First-principles data

Crystal, Symmetry, Theory, Result
Rb2CrCl2F4, #139, r²SCAN+U, unit cell volume 371.5 Å³; number of formula units Z 2
CsCuZnS2, #119, r²SCAN+rVV10, cell volume (10 atoms) 218.9 Å³; volume per atom 21.89 Å³